Compound, Space group, Theory, Calculated E_gap [eV]
KInS2, C2, LDA, 2.12